Simulation summary

Sb1 Si1 Te3 in R3̄, rhombohedral was studied in diffusion Monte Carlo on cohesion (with LDA's fixed nodes), where its cohesive energy by diffusion Monte Carlo equals 3.01 eV per atom.
Be7 N2 O4 in P6₃/mmc, hexagonal was studied in diffusion Monte Carlo on cohesion (with LDA's fixed nodes), where its cohesive energy by diffusion Monte Carlo equals 5.73 eV per atom.